Simulation summary

With r²SCAN, we obtain for Y3GeN (#63) a bulk modulus of 94 GPa.

Calculations on PtZn2Cu (#65) with GGA-PBEsol yield a bulk modulus of 170 GPa.

With rVV10, we obtain for rock-salt LiBr (Fm-3m) a bulk modulus of 29 GPa. In experiments on it, the bulk modulus is 24.7 GPa.

With r²SCAN, we obtain for AuCu3-type LaPb3 a bulk modulus of 52 GPa.